{"compound": "monoclinic Y4CNS2", "space_group": "P2/m", "system": "+1.6% (001) biaxial strain", "method": "DFT-r2SCAN", "maximum first-shell bond length around nitrogen [Å]": 2.533, "(001) out-of-plane strain [%]": -0.973}